Calculated properties

Task: estimate the r2SCAN meta-GGA result for Ru₂Ti₃Hf in P4/mmm, #123.
Answer: energy above hull 49 meV/atom, cohesive energy 6.03 eV/atom, states at Fermi level 0.65 per eV per atom, unenhanced Sommerfeld coefficient 9.24 mJ/(mol K²), density 9.05 g/cm³ and formation energy with spin-orbit coupling -0.532 eV/atom

Task: estimate the r2SCAN meta-GGA result for Cu₃Pd₄As in I4/mmm, #139.
Answer: energy above hull 41 meV/atom, cohesive energy 4.06 eV/atom, states at Fermi level 0.35 per eV per atom, unenhanced Sommerfeld coefficient 6.56 mJ/(mol K²) and density 10.5 g/cm³

Task: estimate the r2SCAN meta-GGA result for PaCeCa₂P₄ in P2/m, #10.
Answer: energy above hull 22 meV/atom, cohesive energy 5.04 eV/atom, states at Fermi level 0.39 per eV per atom, unenhanced Sommerfeld coefficient 7.44 mJ/(mol K²), density 4.84 g/cm³ and formation energy with spin-orbit coupling -1.541 eV/atom

Task: estimate the r2SCAN meta-GGA result for Ni2CoSi in P21/m.
Answer: energy above hull 108 meV/atom, cohesive energy 4.96 eV/atom, states at Fermi level 0.77 per eV per atom, unenhanced Sommerfeld coefficient 7.24 mJ/(mol K²) and density 7.99 g/cm³

Q: What does r2SCAN meta-GGA give for GaZn₂NiLa in Imm2, #44?
A: The energy above hull is 67 meV/atom, the cohesive energy is 3.30 eV/atom, the states at Fermi level is 0.79 per eV per atom, the unenhanced Sommerfeld coefficient is 9.35 mJ/(mol K²) and the density is 7.18 g/cm³.

Task: estimate the r2SCAN meta-GGA result for Pt₂Zr₂La in I4/mmm, #139.
Answer: energy above hull 58 meV/atom, cohesive energy 6.31 eV/atom, states at Fermi level 0.69 per eV per atom, unenhanced Sommerfeld coefficient 8.15 mJ/(mol K²), density 10.03 g/cm³ and formation energy with spin-orbit coupling -0.971 eV/atom

Q: What does r2SCAN meta-GGA give for Ca3Cu8Ga3 in C2/m?
A: The energy above hull is 53 meV/atom, the cohesive energy is 3.50 eV/atom, the states at Fermi level is 0.41 per eV per atom, the unenhanced Sommerfeld coefficient is 13.6 mJ/(mol K²) and the density is 6.05 g/cm³.

Task: estimate the r2SCAN meta-GGA result for Cu₃La₂Si in Fmmm, #69.
Answer: energy above hull 41 meV/atom, cohesive energy 4.43 eV/atom, states at Fermi level 0.65 per eV per atom, unenhanced Sommerfeld coefficient 9.24 mJ/(mol K²) and density 6.48 g/cm³

Task: estimate the r2SCAN+rVV10 result for Au₂SrSb₂ in P4/nmm, #129.
Answer: energy above hull 59 meV/atom, cohesive energy 3.59 eV/atom, states at Fermi level 0.33 per eV per atom, unenhanced Sommerfeld coefficient 3.85 mJ/(mol K²), density 9.45 g/cm³ and formation energy with spin-orbit coupling -0.561 eV/atom

Q: What does r2SCAN meta-GGA give for AuBa₂Ge in P2₁/m, #11?
A: The energy above hull is 74 meV/atom, the cohesive energy is 3.52 eV/atom, the states at Fermi level is 0.62 per eV per atom, the unenhanced Sommerfeld coefficient is 5.88 mJ/(mol K²), the density is 6.68 g/cm³ and the formation energy with spin-orbit coupling is -0.684 eV/atom.

Task: estimate the r2SCAN meta-GGA result for Pd₂NiSe₄ in C2/m, #12.
Answer: energy above hull 69 meV/atom, cohesive energy 3.58 eV/atom, states at Fermi level 0.49 per eV per atom, unenhanced Sommerfeld coefficient 8.05 mJ/(mol K²) and density 7.58 g/cm³

Q: What does r2SCAN meta-GGA give for InZn₆Ag₆ in Immm, #71?
A: The energy above hull is 26 meV/atom, the cohesive energy is 2.21 eV/atom, the states at Fermi level is 0.22 per eV per atom, the unenhanced Sommerfeld coefficient is 6.6 mJ/(mol K²) and the density is 8.99 g/cm³.

Task: estimate the r2SCAN meta-GGA result for SnMnSc₂C in P4/mmm, #123.
Answer: energy above hull 0.0 meV/atom, cohesive energy 5.10 eV/atom, states at Fermi level 0.18 per eV per atom, unenhanced Sommerfeld coefficient 2.10 mJ/(mol K²), density 5.35 g/cm³ and formation energy with spin-orbit coupling -0.673 eV/atom

Task: estimate the r2SCAN meta-GGA result for Li2Mg2IrAuIn2 in P-4m2.
Answer: energy above hull 0.0 meV/atom, cohesive energy 3.22 eV/atom, states at Fermi level 0.35 per eV per atom, unenhanced Sommerfeld coefficient 6.56 mJ/(mol K²), density 8.25 g/cm³ and formation energy with spin-orbit coupling -0.486 eV/atom

Q: What does r2SCAN meta-GGA give for Zn₃Au₂NiSc₃ in P-62m, #189?
A: The energy above hull is 5 meV/atom, the cohesive energy is 3.71 eV/atom, the states at Fermi level is 0.69 per eV per atom, the unenhanced Sommerfeld coefficient is 14.58 mJ/(mol K²), the density is 8.39 g/cm³ and the formation energy with spin-orbit coupling is -0.626 eV/atom.

Q: What does r2SCAN meta-GGA give for Al₄Ta₂Hf in I4/mmm, #139?
A: The energy above hull is 44 meV/atom, the cohesive energy is 5.60 eV/atom, the states at Fermi level is 0.26 per eV per atom, the unenhanced Sommerfeld coefficient is 4.27 mJ/(mol K²), the density is 8.92 g/cm³ and the formation energy with spin-orbit coupling is -0.368 eV/atom.

Task: estimate the r2SCAN meta-GGA result for Zr5InBi3 in P63/mcm.
Answer: energy above hull 0.0 meV/atom, cohesive energy 4.67 eV/atom, states at Fermi level 0.41 per eV per atom, unenhanced Sommerfeld coefficient 8.73 mJ/(mol K²), density 9.56 g/cm³ and formation energy with spin-orbit coupling -0.446 eV/atom

Task: estimate the r2SCAN meta-GGA result for AlGaMg₂ in P4/mmm, #123.
Answer: energy above hull 59 meV/atom, cohesive energy 2.52 eV/atom, states at Fermi level 0.35 per eV per atom, unenhanced Sommerfeld coefficient 3.28 mJ/(mol K²) and density 3.25 g/cm³

Task: estimate the r2SCAN meta-GGA result for BaSr4 in C2/m.
Answer: energy above hull 0.0 meV/atom, cohesive energy 1.86 eV/atom, states at Fermi level 0.57 per eV per atom, unenhanced Sommerfeld coefficient 6.65 mJ/(mol K²) and density 2.78 g/cm³

Q: What does r2SCAN meta-GGA give for Au₃Pt in C2/m, #12?
A: The energy above hull is 22 meV/atom, the cohesive energy is 3.96 eV/atom, the states at Fermi level is 0.37 per eV per atom, the unenhanced Sommerfeld coefficient is 3.48 mJ/(mol K²), the density is 19.31 g/cm³ and the formation energy with spin-orbit coupling is 0.020 eV/atom.

Q: What does r2SCAN meta-GGA give for Mn₄AsP₃ in Pmm2, #25?
A: The energy above hull is 28 meV/atom, the cohesive energy is 3.75 eV/atom, the states at Fermi level is 0.44 per eV per atom, the unenhanced Sommerfeld coefficient is 8.24 mJ/(mol K²) and the density is 5.36 g/cm³.

Task: estimate the r2SCAN meta-GGA result for Ca3Pa2ZrN6 in C2/m.
Answer: energy above hull 40 meV/atom, cohesive energy 6.14 eV/atom, states at Fermi level 0.49 per eV per atom, unenhanced Sommerfeld coefficient 13.9 mJ/(mol K²), density 7.16 g/cm³ and formation energy with spin-orbit coupling -1.707 eV/atom

Task: estimate the r2SCAN+rVV10 result for Bi₂InAgBa in I-4m2, #119.
Answer: energy above hull 65 meV/atom, cohesive energy 3.08 eV/atom, states at Fermi level 0.09 per eV per atom, unenhanced Sommerfeld coefficient 1.05 mJ/(mol K²), density 8.25 g/cm³ and formation energy with spin-orbit coupling -0.445 eV/atom

Q: What does r2SCAN meta-GGA give for RhRu₅Y₆ in Cmmm, #65?
A: The energy above hull is 21 meV/atom, the cohesive energy is 5.53 eV/atom, the states at Fermi level is 0.56 per eV per atom, the unenhanced Sommerfeld coefficient is 15.8 mJ/(mol K²) and the density is 8.07 g/cm³.